Computed values

Li2YbErF8 (I-4) was studied in r²SCAN0 (remark: 4f moments left out; another spin order may be lower), where its net moment equals 3.0 μB/formula unit.
ScFe$_2$VO$_6$ (#36) was studied in DFT-r2SCAN, where its net moment equals 0.00 μB/formula unit.
Within r²SCAN+rVV10, BaGd$_2$Se$_4$ (#62) is found to have a net moment of 3.5 μB/formula unit.
AgReO$_4$ (#88) was studied in r²SCAN+rVV10, where its net moment equals 0.00 μB/formula unit.
Within DFT-r2SCAN, LuNi2Ge3 (I4/mmm) is found to have a net moment of 0.00 μB/formula unit.
Within DFT-PBE, cubic perovskite BiFeO$_3$ (remark: another spin order may be lower) is found to have a net moment of 2.67 μB/formula unit.
Within r²SCAN+D3, Mg$_2$OsH$_6$ (#225) is found to have a net moment of 0.00 μB/formula unit.
Within DFT-HSE06, Sr6YGa(BO3)6 (R-3) is found to have a net moment of 0.00 μB/formula unit.
Within rev-vdW-DF2, CdI2-type CoBr$_2$ (remark: other calculations of this phase find no net moment) is found to have a net moment of 2.98 μB/formula unit.
Within HSEsol, K$_3$Ag$_3$As$_2$ (#166) is found to have a net moment of 0.00 μB/formula unit.
Within DFT-PBEsol, bromellite (BeO) is found to have a net moment of 0.00 μB/formula unit.
Within DFT-r2SCAN, CaEuPb$_2$ (#123) is found to have a net moment of 0.00 μB/formula unit.
Ra$_2$SrUO$_6$ (#148) was studied in DFT-r2SCAN, where its net moment equals 0.00 μB/formula unit.
Ba$_2$CaP$_2$ (#14) was studied in DFT-HSE06, where its net moment equals 0.00 μB/formula unit.
La$_2$AgSBr$_5$ (#8) was studied in DFT-r2SCAN, where its net moment equals 0.00 μB/formula unit.
CuMg$_7$Hg$_8$O$_{16}$ (#12) was studied in r²SCANh (remark: the magnetic order is undecided), where its net moment equals 1.00 μB/formula unit.
Within DFT-r2SCAN, Ba6InSn2 (Immm) is found to have a net moment of 2.27 μB/formula unit.
Within DFT (LDA), Fe$_3$Ir (#59) is found to have a net moment of 0.00 μB/formula unit.
Rb$_2$Li$_3$CoO$_4$ (#72) was studied in PBE+U, where its net moment equals 0.00 μB/formula unit.
Within DFT-r2SCAN, CsSnIO$_6$ (#74) is found to have a net moment of 0.00 μB/formula unit.
Fe$_4$CoPd$_3$Al$_8$ (#139) was studied in r²SCAN+rVV10, where its net moment equals 2.54 μB/formula unit.
Within DFT (LDA), CoNiAgCu (#25) (remark: another spin order may be lower) is found to have a net moment of 1.86 μB/formula unit.
Co$_2$CuAl$_2$ (#139) was studied in DFT (LDA) (remark: another spin order may be lower), where its net moment equals 2.36 μB/formula unit.
Within DFT-r2SCAN, Rh$_3$PbC (#221) is found to have a net moment of 0.00 μB/formula unit.